Calculated properties

According to DFT-PBE, TlTaCl6 (P312) has a unit cell volume of 337.1 Å³ and a number of atoms in the cell of 8.
According to hybrid DFT (HSE06), Al1 Cu1 Mo2 (No. 123) has a unit-cell volume of 57.34 Å³ and a number of atoms in the cell of 4.